Simulation summary

Crystal	Symmetry	Theory	Remark	Result
TlMgSc$_{2}$	Fm$\bar{3}$m	GGA-PBEsol	-	volume of the unit cell (Z = 4) 351.2 Å³
Al$_{2}$Ga$_{2}$NP$_{3}$	R3m	SevenNet-0+D3(BJ) (machine-learned potential)	-	volume of the unit cell (hexagonal axes, 24 atoms) 416.2 Å³
ZnCd$_{2}$MgSe$_{4}$	P$\bar{4}$2m	GGA-PBEsol	-	volume of the unit cell 208.7 Å³; number of atoms in the cell 8; volume per atom 26.08 Å³
CuMoVTi	F$\bar{4}$3m	MACE-MPA-0 (machine-learned potential)	-	volume of the unit cell (Z = 4) 227.8 Å³; volume per atom 14.24 Å³
VLuNO	P4/mmm	r²SCAN	-	volume of the unit cell (Z = 1) 46.94 Å³; volume per atom 11.73 Å³
NiLi	Pm$\bar{3}$m	LAK	-	volume of the unit cell 23.00 Å³; number of atoms in the cell 2
GaZn$_{2}$Hf$_{3}$	P4/mmm	LAK	-	volume of the unit cell (6 atoms) 111.4 Å³
Y4Pd3Ga	Pmm2	r²SCAN	-	volume of the unit cell (Z = 1) 181.5 Å³
LaCaAgTeO$_{6}$	F$\bar{4}$3m	GGA-PBEsol	-	volume of the unit cell 553.5 Å³; number of atoms in the cell 40
NbTaC2	R3m	PET-OMAD-S (machine-learned potential)	-	volume of the unit cell (hexagonal axes, 12 atoms) 165.7 Å³
Mg2GaVO6	R3	r²SCAN	-	volume of the unit cell (hexagonal axes) 299.1 Å³; number of formula units Z 3
NbB2	P63/mmc	DFT-LDA	-	volume of the unit cell 114.0 Å³; number of atoms in the cell 12; volume per atom 9.496 Å³
Ni9ZnAs2	P4/mmm	GGA-PBEsol	-	volume of the unit cell 131.9 Å³; number of formula units Z 1; volume per atom 10.99 Å³
KCsH$_{2}$Br$_{4}$	I422	TPSSh	-	volume of the unit cell 543.3 Å³; number of atoms in the cell 16
MgCu$_{2}$Y$_{2}$S$_{5}$	Cmcm	r²SCAN	-	volume of the unit cell (40 atoms) 826.4 Å³; volume per atom 20.66 Å³
MnAg$_{2}$I$_{4}$	P$\bar{4}$2m	r2SCAN+U+rVV10	-	volume of the unit cell (7 atoms) 250.4 Å³
Sc$_{3}$MgGeN$_{5}$	P1	r²SCAN	-	volume of the unit cell 919.2 Å³; number of atoms in the cell 80; volume per atom 11.49 Å³
BiAlO$_{3}$	R$\bar{3}$	PBE+D3(BJ)	doubtful: the cell may not be fully relaxed	volume of the unit cell (hexagonal axes) 422.9 Å³; number of formula units Z 6; volume per atom 14.10 Å³
CuMnZr$_{4}$	I422	r²SCAN	-	volume of the unit cell (Z = 2) 235.6 Å³
SnCd$_{4}$Se$_{5}$	I$\bar{4}$	GGA-PBEsol	-	volume of the unit cell 597.4 Å³; number of atoms in the cell 20; volume per atom 29.87 Å³
Ru2GeSi	P21	SevenNet-l3i5 (machine-learned potential)	-	volume of the unit cell (8 atoms) 112.5 Å³; volume per atom 14.06 Å³
CuTi$_{3}$	Pm$\bar{3}$n	GGA-PBEsol	-	volume of the unit cell (8 atoms) 119.8 Å³; volume per atom 14.97 Å³
GaCo$_{2}$Sr$_{2}$Ge	P4mm	r2SCAN-L	doubtful: it relaxed to a cell whose proportions differ from the given one's by over 8%	volume of the unit cell (6 atoms) 142.5 Å³
BiLaO$_{3}$	C2/c	r2SCAN+rVV10	-	volume of the unit cell (40 atoms) 749.2 Å³; volume per atom 18.73 Å³
BiAsSb$_{2}$S$_{3}$Te$_{3}$	Pm	rev-vdW-DF2	-	volume of the unit cell (Z = 1) 280.9 Å³; volume per atom 28.09 Å³
GaInSc$_{10}$N$_{12}$	C2/m	GGA-PBE	-	volume of the unit cell (Z = 2) 553.9 Å³
PdCaGe	P2$_{1}$/c	r²SCAN	-	volume of the unit cell (12 atoms) 247.0 Å³
In$_{3}$Na	Pm$\bar{3}$m	AM05	-	volume of the unit cell 100.4 Å³; number of atoms in the cell 4
WNb2S2Se2Te2	P3m1	r2SCAN+rVV10	-	volume of the unit cell (18 atoms) 411.4 Å³
La3Y3Nb2O14	C2	DFT-LDA	-	volume of the unit cell 583.0 Å³; number of atoms in the cell 44; volume per atom 13.25 Å³
Li4Ag2Te3	P-3m1	r2SCAN+D4	-	volume of the unit cell 211.8 Å³; number of formula units Z 1
In$_{2}$NiIr$_{2}$Ti$_{3}$Si	Ama2	r²SCAN	-	volume of the unit cell (36 atoms) 561.2 Å³